First-principles data

compound, space group, functional, maximum magnitude of the atomic-sphere moment μ(Np) [Bohr magnetons]
RbNpVO6, C2, HSE, 0.81